HSE06 predicts that Na2Cu2CrTe4 (space group C2/m) (remark: doubtful: it includes the strain energy of another functional's geometry) has a ΔEf of -0.56 eV per atom.
PBEsol gives BaMn₂F₆ (space group P3̄1m) (spins parallel) an average volume per atom of 16.3 Å3/atom.
PBEsol predicts that YScAuAg (space group F4̄3m) has a ΔEf of -0.57 eV per atom.
r2SCAN+rVV10 shifted to the HSE06 gap predicts that Bi2IrS4Br (space group C2/m) has a n at 589 nm along the indicatrix axis 14° from the crystallographic c axis of 3.20, an index of refraction at 40° to the a-axis for a wavelength of 589 nm of 3.69 and a nb(589 nm) of 3.98.